DFT results

r2SCAN+U+rVV10 run on CsSrCrCl6 [P312] finished: mean Bader basin volume (Cs) = 39.1 Å³, mean Bader basin volume (Sr) = 19.1 Å³, mean Bader basin volume (Cr) = 9.2 Å³, mean Bader basin volume (Cl) = 33.7 Å³
r2SCAN run on In₄La₂Y₃ [P2₁/c] finished: mean Bader basin volume (La) = 27.4 Å³, mean Bader basin volume (Y) = 19.3 Å³, mean Bader basin volume (In) = 41.0 Å³
r2SCAN run on Cr₂Nb₃Ru [P4/mmm] finished: mean Bader basin volume (Nb) = 14.9 Å³, mean Bader basin volume (Cr) = 13.8 Å³, mean Bader basin volume (Ru) = 18.6 Å³
r2SCAN run on Bi3(TeO6)(BO3) [P63] finished: mean Bader basin volume (Bi) = 18.7 Å³, mean Bader basin volume (B) = 1.5 Å³, mean Bader basin volume (Te) = 8.6 Å³, mean Bader basin volume (O) = 14.5 Å³